Simulation summary

Within r2SCAN, Al7Au4Mg3 (space group C2/m) is found to have a ⟨V_Bader⟩(Mg) of 6.6 Å^3, a ⟨V_Bader⟩(Au) of 37.2 Å^3 and a ⟨V_Bader⟩(Al) of 11.6 Å^3.
Within HSE06, Se on I's site in PtI3 (space group C2/c) (site 8f at 0.14 0.1 0.12) is found to have a (0/-1) acceptor level above the valence band of 0.70 eV and a (0/-1) acceptor level below the conduction band of 0.31 eV.
Within r²SCAN+SOC, lanthanum ditelluride (LaTe2) (space group Pma2) (remark: The undoped crystal's own electrons and holes change the coefficient by 10 μV/K or more up to 10²⁰ per cm³ at 300 K, up to 10²⁰ at 600 K and up to 10²⁰ at 900 K, and the second set's often at heavier doping and lower temperature too. Those values hang on the overlap, and on giving electrons and holes the same relaxation time. r2SCAN can close a real gap. HSE06 gives these bands no gap) is found to have a σ_aa/τ at zero doping and T = 300 K of 41 ×10¹⁸ per Ω m s, a σ_aa/τ at zero doping and T = 600 K of 66 ×10¹⁸ per Ω m s, a σ_aa/τ at zero doping and T = 900 K of 89 ×10¹⁸ per Ω m s, a σ_bb/τ at zero doping and T = 300 K of 23 ×10¹⁸ per Ω m s, a σ_bb/τ at zero doping and T = 600 K of 41 ×10¹⁸ per Ω m s and a σ_bb/τ at zero doping and T = 900 K of 59 ×10¹⁸ per Ω m s.
Within HSE06, Ru2Sm5O12 (space group C2/m) (remark: 4f levels left out) is found to have a calculated E_g^dir of 2.13 eV.
Within r²SCAN+rVV10 and r²SCAN, Ag2BaSiSe2S2 (space group C2) is found to have a maximum longitudinal piezoelectric stress coefficient of 0.11 C/m2, a largest longitudinal piezoelectric modulus d of 3.0 pC/N, a highest shear-mode piezoelectric charge coefficient of 10.5 pC/N, a magnitude of the hydrostatic piezoelectric coefficient d_h of 1.8 pC/N, a maximum longitudinal piezoelectric voltage coefficient of 30.4 mV m/N and a (k_t²)_max of 0.2 %.
Within r²SCAN with HSE06 band edges, Ru on InGaP2(001) (remark: this method failed a lab check: a barrier's change between two contacts on one III–V crystal; this method failed a lab check: a barrier's change between two nitrides or other such compounds on Si or Ge) is found to have a Schottky barrier Φ_n of 0.93 eV and a Schottky barrier Φ_p of 0.80 eV.
Au2RhCa3 (space group Pnma) was studied in r2SCAN, where its shortest Rh–Au bond length equals 2.65 Å and its shortest Ca–Rh bond length equals 2.89 Å.
Within r2SCAN, Sc4GeTe2Se (space group P2/m) is found to have an elastic constant C11 of 133 GPa, an elastic constant C12 of 37.6 GPa, an elastic constant C13 of 48.2 GPa, an elastic constant C22 of 136 GPa, an elastic constant C23 of 50.1 GPa and an elastic constant C33 of 125 GPa.
Cd2Pb3SeTe4 (space group R-3m) was studied in LDA, where its lowest optical phonon frequency at Γ (imaginary shown as negative) equals 28.11 cm⁻¹.
Sn6InRu4 (space group I-42m) was studied in r2SCAN, where its interband part of Im ε(ω) at a photon energy of 3 eV equals 19 and its interband part of Im ε(ω) at a photon energy of 5 eV equals 13.
VHfSi2O7 (space group C2) was studied in r²SCAN+U and HSE06 (remark: signs depend on the cell's orientation), where its piezoelectric charge constant (d34) equals 1.4 pC/N and its piezoelectric charge constant (d36) equals -0.7 pC/N.
Within rev-vdW-DF2, AsTe2 (space group C2/m) (-2% [100] uniaxial strain) is found to have a largest Te–ligand distance in the first coordination shell of 2.961 Å and an average transverse strain of 0.956 %.
Within HSE06, a (11-20)-oriented surface of CuAgCo2 (space group R3m) (3.9-Å-thick slab) (remark: doubtful: the run may have ended in a false, metastable or unconverged electronic or spin state) is found to have a work function Φ of 4.02 eV.
Cr2MoV (space group F-43m) was studied in r2SCAN, where its E_f equals 0.06 eV/atom.
Within GAM, Cu2Cd2Ca3As4 (space group P-3m1) is found to have a lowest optical phonon frequency at Γ (imaginary shown as negative) of 45.05 cm⁻¹.
Within HISS, LaAgAl4Ge2 (space group R-3m) is found to have a calculated E_gap of 0.00 eV.